First-principles data

| Compound | Symmetry | Case | Functional | Remark | Result |
|---|---|---|---|---|---|
| Ba2SrB18 | P4/mmm | - | DFT-r2SCAN | - | volume-normalized absorption cross section of a small nanosphere in water (400–700 nm) 4.9 μm²/μm³; volume-normalized absorption cross section of a small nanosphere in water (700–1350 nm) 0.08 μm²/μm³ |
| Bi(01$\bar{1}$2)/monolayer α-In$_2$Se$_3$ (octahedral In down) junction | - | - | r2SCAN+rVV10 | - | energy per unit area to separate the interface into unrelaxed slabs 0.373 J/m²; vertical separation d$_z$ at the interface 3.32 angstrom; work function Φ of the contact 4.16 eV; sheet-induced vacuum level shift -0.352 eV |
| La3Zn3Ge2SbO14 | P321 | - | DFT-r2SCAN | - | elastic stiffness C11 154 GPa; elastic stiffness C12 89.7 GPa; elastic stiffness C13 92.2 GPa; elastic stiffness C33 229 GPa; elastic stiffness C44 40.6 GPa; elastic stiffness C14 5.2 GPa |
| SrCu$_2$F$_{11}$ | I4/mcm | - | DFT-HSE06 | - | theoretical minimum direct energy gap 2.44 eV |
| CuPN$_2$(110) with a MgTi$_2$O$_5$(001) overlayer | - | - | r2SCAN+rVV10 | - | work of separation per unit area 1.15 J/m²; minimum distance across the interface d$_{min}$ 1.55 angstrom; interfacial dipole energy -2.28 eV |
| NiMn4O8 | C2/m | - | r2SCAN+U | - | Bader volume averaged over Ni sites 9.4 Å³; Bader volume averaged over Mn sites 7.7 Å³; Bader volume averaged over O sites 13.2 Å³ |
| BaMnSiSe$_4$ | P2$_1$/m | - | r2SCAN+rVV10 | - | elastic stiffness C44 16.3 GPa; elastic stiffness C55 21.3 GPa; elastic stiffness C66 11.9 GPa; elastic stiffness C15 -10.3 GPa; elastic stiffness C25 -3.8 GPa; elastic stiffness C35 3.8 GPa |
| Ba3VS5 | Pnma | at 300 K | r2SCAN+rVV10 | - | phonon frequency at which cumulative κ$_{lat}$ reaches 50% of the total 32 1/cm; phonon frequency at which cumulative κ$_{lat}$ reaches 90% of the total 89 1/cm |
| Li$_2$HfWO$_6$ | R$\bar{3}$ | - | vdW-DF3-opt2 | - | V/N 10.7 A^3/atom |
| Cl6GeRbSc | P312 | - | HSE06+BSE | - | binding energy E$_{bind}$ of the lowest momentum-direct exciton 1.285 eV; energy of the first bright exciton 3.139 eV; n at 589 nm including e–h interaction 2.049 |
| C-type lutetium pyrosilicate | - | interstitial lutetium (Lu$_{i}$) | r2SCAN with HSE06 band edges | further charges may be stable | (+3/+2) thermodynamic transition level above the valence band edge 4.25 eV; (+3/+2) thermodynamic transition level below the conduction band edge 2.29 eV; (+2/+1) thermodynamic transition level above the valence band edge 5.11 eV; (+2/+1) thermodynamic transition level below the conduction band edge 1.43 eV |
| CrWO3 | P21/c | - | r2SCAN+U | - | elastic stiffness C11 256 GPa; elastic stiffness C12 135 GPa; elastic stiffness C13 89.8 GPa; elastic stiffness C22 326 GPa; elastic stiffness C23 158 GPa; elastic stiffness C33 281 GPa |
| Ta2FeB2 | P4/mbm | - | DFT-r2SCAN | - | Bader volume averaged over Ta sites 12.3 Å³; Bader volume averaged over Fe sites 11.6 Å³; Bader volume averaged over B sites 10.0 Å³ |
| CuW$_x$Mo$_{1-x}$O$_4$ (x = 0.25) | P$\bar{1}$ | randomly mixed alloy | DFT-HSE06 | - | theoretical electronic band gap 3.34 eV |
| HoRhGe | Pnma | - | DFT-r2SCAN | - | λ$_{dip}$ (reflectance) 650 nm; R at the reflectance dip 42 % |
| NiCr$_2$S$_4$ | Fd$\bar{3}$m | - | DFT-r2SCAN | - | volume-normalized absorption cross section of a small nanosphere in water (400–700 nm) 9.9 μm²/μm³; volume-normalized absorption cross section of a small nanosphere in water (700–1350 nm) 7.4 μm²/μm³ |
| Sc$_2$HfZr | R3m | - | DFT-r2SCAN | - | interband imaginary permittivity ε″ at 3 eV 13; interband imaginary permittivity ε″ at 5 eV 6.1 |
| beta-cadmium diphosphide | - | arsenic at the phosphorus position (AsP), site 8b at 0.19 0.71 0.43, in the growth that favours it most | r2SCAN with HSE06 band edges | - | formation energy (E$_F$ = E$_g$/2) 0.12 eV |
| C3H20N4S10 | Fmm2 | at 0.5 GPa | rVV10 | - | theoretical electronic band gap 1.43 eV |
| amorphous Co$_{55}$B$_{30}$P$_9$Sc$_6$ alloy | - | - | DFT-r2SCAN | a learned potential made the glass | density ρ 7.007 g/cm3; formation energy per atom -0.215 eV atom⁻¹ |
| Cd$_3$Mg$_3$S$_2$Se$_4$ | P3m1 | -3% uniaxial strain along [11-20], other dimensions held | mTASK | - | theoretical smallest valence-to-conduction band gap at the same k-point 3.086 eV |
| Nb$_2$RuIr$_5$ | Pbam | - | DFT-r2SCAN | - | unscreened intraband plasma energy 5.14 eV; minimum unscreened plasma energy over polarizations 5.07 eV; lowest plasmon energy 13.55 eV; solar absorptance of an opaque sample 37 %; daylight transmission at 10 nm thickness 9 %; width of the hyperbolic frequency range 0.00 eV |
| V$_4$SnC$_2$Se | P$\bar{6}$m2 | - | DFT-r2SCAN | - | magnetization M 0.00 Bohr magnetons per atom |
| magnesium metaphosphate (MgP$_2$O$_6$) | C2/m | - | DFT-r2SCAN | - | V/N 11.4 A^3/atom |